First-principles data

Within r2SCAN+rVV10 with HSE06 band edges, Dy replacing Li (Dy(Li)) in LiNbCl₆ (lithium hexachloroniobate) (R3̄) (remark: further charges may be stable; The perfect crystal gains by a distortion that a defect or a carrier set off in another calculation, so it is probably unstable at 0 K, and these numbers are for the undistorted form) is found to have a number of unpaired non-4f electrons (q = +2) of 0.00 and a number of unpaired non-4f electrons (q = +1) of 1.